## K2PaNpTe4 (space group P2/m)
r2SCAN+rVV10 results
sizes of spin moments (with spin-orbit coupling, Pa): 1.34 μB
sizes of spin moments (with spin-orbit coupling, Np): 3.78 μB
net spin moment (with spin-orbit coupling): 5.80 μB per formula unit

## Pd5Ag(010) (space group Cmmm), 5.9 Å film
r2SCAN+D3(BJ)-ATM+SOC results
work function: 5.08 eV